wurtzite AlN (P63mc), -0.75% biaxial strain in the (0001) plane; PW91; harmonic mean of the directional hole effective masses 0.674 m0
GaB2N2P (I-4m2); r²SCAN+rVV10; harmonic mean of the directional hole effective masses 0.340 m0